Compound  Space group  System  Method  Remark  Result
Ba2TaSnO6  #123  -0.75% uniaxial strain along [110]  HSE06 hybrid DFT  -  average DOS within approximately ±0.2 eV of the Fermi level 0.076 states/eV per atom; energy relative to the unstrained structure 0.565 meV/atom; uniaxial stress σ (positive in tension) -1.669 GPa
RuMo2S4  #2  -  r2SCAN meta-GGA  -  C24 3.3 GPa; C25 2.4 GPa; C26 -10.2 GPa; C34 -14.9 GPa; C35 6.4 GPa; C36 1.4 GPa
NaCaBiO3  #15  -  r2SCAN meta-GGA  -  hole mass 3° off [101] 0.97 m₀; b-axis hole effective mass 1.4 m₀; hole mass 3° off [10−1] 5.8 m₀
Zr5N2  #2  V_N^{×} center, 28-atom cell  r2SCAN+D3(BJ)-ATM  -  average DOS within approximately ±0.4 eV of the Fermi level 0.695 states/eV per atom
NaCoIO6  #149  -  r2SCAN meta-GGA  -  energy above hull (E_hull) 16 meV/atom; crystal binding energy relative to isolated atoms 3.57 eV per atom; calculated density 4.60 g/cc; E_form (SOC) -0.883 eV per atom
Tl2H2Te  #166  -  HSE06 hybrid DFT  -  theoretical minimum direct band gap 1.47 eV; theoretical energy gap including spin-orbit interaction 0.20 eV; theoretical smallest same-k valence-to-conduction gap with SOC 1.01 eV
CsRbGe2F6  Pm  -  DFT (PBEsol)  -  lowest zone-centre optic mode frequency (negative when imaginary) 32.75 cm-1; orientationally averaged electronic relative permittivity εr,∞ 2.471; directionally averaged long-wavelength refractive index 1.572
AgAl3As2Te2  #115  hole transport  HSE06+SOC  -  peak τ-scaled power factor σS²/τ at 300 K 36 ×10¹⁰ W/(m K² s); peak τ-scaled power factor σS²/τ at 600 K 56 ×10¹⁰ W/(m K² s); peak τ-scaled power factor σS²/τ at 900 K 68 ×10¹⁰ W/(m K² s)
amorphous germanium-arsenic-selenium (5 at.% Ge, 27 at.% As and 68 at.% Se)  -  -  r2SCAN with HSE06's shift  a learned potential made the glass  RI at 1550 nm 2.729
Fe2P2O7  P-1  -  r2SCAN+U  -  magnetic moment per atom 0.00 μB per atom
SrCd2As2  #164  hole transport  HSE06+SOC  -  peak τ-scaled power factor σS²/τ at 300 K 4.7 ×10¹⁰ W/(m K² s); peak τ-scaled power factor σS²/τ at 600 K 18 ×10¹⁰ W/(m K² s); peak τ-scaled power factor σS²/τ at 900 K 37 ×10¹⁰ W/(m K² s)
Zn2Si  #225  -  HSE12s  -  average DOS within approximately ±0.2 eV of the Fermi level 0.167 states/eV per atom; ⟨vF⟩ 10.20 10⁵ m/s; GH 35.17 GPa; VRH Young's modulus 91.21 GPa; c11 109.5 GPa; c12 57.47 GPa